DFT results

Compound & Symmetry & Theory & Shear modulus [GPa] & E-modulus [GPa] \\
\hline
GeAs4Se8 & F-43m & r2SCAN+rVV10 & 6 & 18 \\